First-principles data

| Formula | Space group | Functional | DMC atomization energy per atom [eV per atom] |
|---|---|---|---|
| BaAlO(BO3) | P-6 | diffusion Monte Carlo on cohesion (with LDA's fixed nodes) | 6.25 |